* Sc2NiRh3 [R-3m, rhombohedral]: r²SCAN E_hull 53 meV per atom, E_coh 5.54 eV atom⁻¹, Fermi-level density of states 0.70 per eV per atom, unrenormalized Sommerfeld coefficient γ_0 9.90 mJ/(mol K²), density ρ 8.19 g/cm3
* Ca2AgGe [Fm-3m, cubic]: r²SCAN E_hull 47 meV per atom, E_coh 3.25 eV atom⁻¹, Fermi-level density of states 0.49 per eV per atom, unrenormalized Sommerfeld coefficient γ_0 4.64 mJ/(mol K²), density ρ 4.52 g/cm3
* Sc3Pt2Zn [P-3m1]: r²SCAN E_hull 0.0 meV per atom, E_coh 5.20 eV atom⁻¹, Fermi-level density of states 0.57 per eV per atom, unrenormalized Sommerfeld coefficient γ_0 7.98 mJ/(mol K²), density ρ 9.10 g/cm3, ΔE_f with SOC -1.031 eV atom⁻¹
* Fe3N2 [Pbcm, orthorhombic]: r²SCAN E_hull 155 meV per atom, E_coh 4.69 eV atom⁻¹, Fermi-level density of states 0.27 per eV per atom, unrenormalized Sommerfeld coefficient γ_0 3.20 mJ/(mol K²), density ρ 6.13 g/cm3
* Ce4Mo4Al7C3 [P-1, triclinic]: r²SCAN E_hull 0.0 meV per atom, E_coh 5.23 eV atom⁻¹, Fermi-level density of states 0.76 per eV per atom, unrenormalized Sommerfeld coefficient γ_0 32.2 mJ/(mol K²), density ρ 6.24 g/cm3
* SrAu2Zn3 [C2/m, monoclinic]: r²SCAN E_hull 41 meV per atom, E_coh 2.62 eV atom⁻¹, Fermi-level density of states 0.30 per eV per atom, unrenormalized Sommerfeld coefficient γ_0 4.26 mJ/(mol K²), density ρ 9.11 g/cm3, ΔE_f with SOC -0.459 eV atom⁻¹
* Y3AuC [Pnma, orthorhombic]: r²SCAN E_hull 0.0 meV per atom, E_coh 5.32 eV atom⁻¹, Fermi-level density of states 0.80 per eV per atom, unrenormalized Sommerfeld coefficient γ_0 9.40 mJ/(mol K²), density ρ 6.99 g/cm3, ΔE_f with SOC -0.661 eV atom⁻¹
* HfPd6In [P4/mmm, tetragonal]: r²SCAN E_hull 0.0 meV per atom, E_coh 4.89 eV atom⁻¹, Fermi-level density of states 0.23 per eV per atom, unrenormalized Sommerfeld coefficient γ_0 4.32 mJ/(mol K²), density ρ 12.17 g/cm3, ΔE_f with SOC -0.717 eV atom⁻¹
* LaFe2Al8 [Pbam, orthorhombic]: r²SCAN E_hull 0.0 meV per atom, E_coh 4.17 eV atom⁻¹, Fermi-level density of states 0.25 per eV per atom, unrenormalized Sommerfeld coefficient γ_0 6.6 mJ/(mol K²), density ρ 4.24 g/cm3
* Hf3Zr3VBi2 [P-62m, hexagonal]: r²SCAN E_hull 0.0 meV per atom, E_coh 5.31 eV atom⁻¹, Fermi-level density of states 0.45 per eV per atom, unrenormalized Sommerfeld coefficient γ_0 9.63 mJ/(mol K²), density ρ 10.5 g/cm3, ΔE_f with SOC -0.245 eV atom⁻¹
* ordered Mg2.5Zn0.5Ag2 [P4/mmm, tetragonal]: r²SCAN E_hull 12 meV per atom, E_coh 2.34 eV atom⁻¹, Fermi-level density of states 0.26 per eV per atom, unrenormalized Sommerfeld coefficient γ_0 3.10 mJ/(mol K²), density ρ 5.74 g/cm3
* HfRhIr [P6_3/mmc, hexagonal]: r²SCAN E_hull 78 meV per atom, E_coh 7.15 eV atom⁻¹, Fermi-level density of states 0.58 per eV per atom, unrenormalized Sommerfeld coefficient γ_0 4.08 mJ/(mol K²), density ρ 16.53 g/cm3, ΔE_f with SOC -0.841 eV atom⁻¹
* dinickel germanide (Ni2Ge) [P4/nmm, tetragonal]: r²SCAN E_hull 25 meV per atom, E_coh 4.63 eV atom⁻¹, Fermi-level density of states 0.26 per eV per atom, unrenormalized Sommerfeld coefficient γ_0 1.86 mJ/(mol K²), density ρ 8.69 g/cm3
* TaPd2Pt [I-4m2, tetragonal]: r²SCAN E_hull 0.0 meV per atom, E_coh 6.07 eV atom⁻¹, Fermi-level density of states 0.32 per eV per atom, unrenormalized Sommerfeld coefficient γ_0 3.00 mJ/(mol K²), density ρ 15.98 g/cm3, ΔE_f with SOC -0.611 eV atom⁻¹
* HfCuSi [Pnma, orthorhombic]: r²SCAN E_hull 0.0 meV per atom, E_coh 5.61 eV atom⁻¹, Fermi-level density of states 0.39 per eV per atom, unrenormalized Sommerfeld coefficient γ_0 2.73 mJ/(mol K²), density ρ 9.98 g/cm3, ΔE_f with SOC -0.639 eV atom⁻¹
* VCrFeGe [F-43m]: r²SCAN E_hull 146 meV per atom, E_coh 4.23 eV atom⁻¹, Fermi-level density of states 0.50 per eV per atom, unrenormalized Sommerfeld coefficient γ_0 4.76 mJ/(mol K²), density ρ 8.03 g/cm3
* LaCe3N4 [Cmmm]: r²SCAN E_hull 4 meV per atom, E_coh 6.03 eV atom⁻¹, Fermi-level density of states 0.63 per eV per atom, unrenormalized Sommerfeld coefficient γ_0 11.84 mJ/(mol K²), density ρ 7.58 g/cm3
* Ag2Ta3TeS6 [Amm2, orthorhombic]: r²SCAN E_hull 0.0 meV per atom, E_coh 5.07 eV atom⁻¹, Fermi-level density of states 0.28 per eV per atom, unrenormalized Sommerfeld coefficient γ_0 8.0 mJ/(mol K²), density ρ 7.61 g/cm3, ΔE_f with SOC -0.928 eV atom⁻¹
* Mg3Pd2Ga2 [R-3m, rhombohedral]: r²SCAN E_hull 1 meV per atom, E_coh 3.26 eV atom⁻¹, Fermi-level density of states 0.24 per eV per atom, unrenormalized Sommerfeld coefficient γ_0 3.92 mJ/(mol K²), density ρ 5.92 g/cm3
* Fe2Co5Pt5 [C2/m, monoclinic]: r²SCAN E_hull 80 meV per atom, E_coh 5.27 eV atom⁻¹, Fermi-level density of states 0.65 per eV per atom, unrenormalized Sommerfeld coefficient γ_0 18.2 mJ/(mol K²), density ρ 14.52 g/cm3, ΔE_f with SOC -0.144 eV atom⁻¹
* HfMnRh6 [P4/mmm, tetragonal]: r²SCAN E_hull 19 meV per atom, E_coh 5.76 eV atom⁻¹, Fermi-level density of states 0.88 per eV per atom, unrenormalized Sommerfeld coefficient γ_0 16.56 mJ/(mol K²), density ρ 12.24 g/cm3, ΔE_f with SOC -0.483 eV atom⁻¹
* SrCuAu11 [C2/m, monoclinic]: r²SCAN E_hull 10 meV per atom, E_coh 3.56 eV atom⁻¹, Fermi-level density of states 0.24 per eV per atom, unrenormalized Sommerfeld coefficient γ_0 7.4 mJ/(mol K²), density ρ 15.72 g/cm3, ΔE_f with SOC -0.223 eV atom⁻¹
* Ca2CoCuN [P4/mmm]: r²SCAN E_hull 138 meV per atom, E_coh 3.92 eV atom⁻¹, Fermi-level density of states 0.41 per eV per atom, unrenormalized Sommerfeld coefficient γ_0 4.85 mJ/(mol K²), density ρ 4.12 g/cm3
* YPd4In [F-43m, cubic]: r²SCAN E_hull 96 meV per atom, E_coh 4.51 eV atom⁻¹, Fermi-level density of states 0.48 per eV per atom, unrenormalized Sommerfeld coefficient γ_0 6.78 mJ/(mol K²), density ρ 9.71 g/cm3
* TiRhAu4 [Cm]: r²SCAN E_hull 98 meV per atom, E_coh 4.21 eV atom⁻¹, Fermi-level density of states 0.61 per eV per atom, unrenormalized Sommerfeld coefficient γ_0 8.64 mJ/(mol K²), density ρ 15.53 g/cm3, ΔE_f with SOC -0.256 eV atom⁻¹
* CaY3Al2 [Pmma, orthorhombic]: r²SCAN E_hull 28 meV per atom, E_coh 3.91 eV atom⁻¹, Fermi-level density of states 0.64 per eV per atom, unrenormalized Sommerfeld coefficient γ_0 9.00 mJ/(mol K²), density ρ 3.69 g/cm3
* CaLa2YS4 [P2/m]: r²SCAN E_hull 30 meV per atom, E_coh 5.61 eV atom⁻¹, Fermi-level density of states 0.43 per eV per atom, unrenormalized Sommerfeld coefficient γ_0 8.08 mJ/(mol K²), density ρ 4.69 g/cm3
* SrRh2InSi [P4/nmm, tetragonal]: r²SCAN E_hull 14 meV per atom, E_coh 4.75 eV atom⁻¹, Fermi-level density of states 0.39 per eV per atom, unrenormalized Sommerfeld coefficient γ_0 4.60 mJ/(mol K²), density ρ 7.46 g/cm3
* CoNi3 [Pmmm, orthorhombic]: r²SCAN E_hull 10 meV per atom, E_coh 4.67 eV atom⁻¹, Fermi-level density of states 1.02 per eV per atom, unrenormalized Sommerfeld coefficient γ_0 9.60 mJ/(mol K²), density ρ 9.24 g/cm3
* PbSc3(BO3)4 [R32, rhombohedral]: r²SCAN E_hull 27 meV per atom, E_coh 6.58 eV atom⁻¹, Fermi-level density of states 0.12 per eV per atom, unrenormalized Sommerfeld coefficient γ_0 5.6 mJ/(mol K²), density ρ 4.34 g/cm3, ΔE_f with SOC -2.880 eV atom⁻¹
* PdPt3 [Cmmm]: r²SCAN E_hull 0.0 meV per atom, E_coh 5.32 eV atom⁻¹, Fermi-level density of states 1.71 per eV per atom, unrenormalized Sommerfeld coefficient γ_0 16.12 mJ/(mol K²), density ρ 18.93 g/cm3, ΔE_f with SOC -0.033 eV atom⁻¹
* Nb2Mn3Ru [C2/m, monoclinic]: r²SCAN E_hull 31 meV per atom, E_coh 4.92 eV atom⁻¹, Fermi-level density of states 1.04 per eV per atom, unrenormalized Sommerfeld coefficient γ_0 14.76 mJ/(mol K²), density ρ 8.41 g/cm3